Simulation summary

compound	space group	system	theory	electron work function [eV]	expt.
diamond-cubic Ge	Fd-3m	(111) surface, ending in Ge over Ge	DFT-r2SCAN	4.8	work function = 4.79 eV (single crystal, (111) face, freshly cleaved surface)
LaY2Ni4Zn2	C2/m	(010) slab, t_film = 8.2 Å	HSEsol	3.4	-